First-principles data

1. tetragonal CoMn in P4/mmm, double counting: fixed, bands: pbesol, kelvin: 600: PBEsol+DMFT at 600 K with a fixed double counting relative DMFT spectral weight of the magnetic ions at the poorer gap edge (taken as 0 for no gap or a gap set by a wide band) 0.00 %
2. half-Heusler TiFeTe: PBEsol+DMFT at 600 K with a fixed double counting relative DMFT spectral weight of the magnetic ions at the poorer gap edge (taken as 0 for no gap or a gap set by a wide band) 0.00 %, site-averaged persistent magnetic moment μ_Fe in DMFT 0.00 μ_B
3. tetragonal AlMn<sub>4</sub>Nb<sub>2</sub>Ti in P4/mmm, double counting: fixed, bands: pbesol, kelvin: 600: PBEsol+DMFT at 600 K with a fixed double counting relative DMFT spectral weight of the magnetic ions at the poorer gap edge (taken as 0 for no gap or a gap set by a wide band) 0.00 %
4. tetragonal Rh<sub>2</sub>CoZr in P4/mmm, double counting: fixed, bands: r2scan, kelvin: 600: r2SCAN+DMFT at 600 K with a fixed double counting relative DMFT spectral weight of the magnetic ions at the poorer gap edge (taken as 0 for no gap or a gap set by a wide band) 0.00 %